When CoAsS (cobalt sulfarsenide) in Pmn21 (at 600 K) is calculated with r2SCAN meta-GGA, the cubic forces at classical thermal displacements percent of harmonic is 16, the four phonon percent of heat carrying phonons scattering is 7 and the tunnelling percent of conductivity is 0.00. When Sr2CaTe3 in Immm (at 300 K) is calculated with r²SCAN+rVV10, the cubic forces at classical thermal displacements percent of harmonic is 20, the four phonon percent of heat carrying phonons scattering is 11 and the tunnelling percent of conductivity is 2.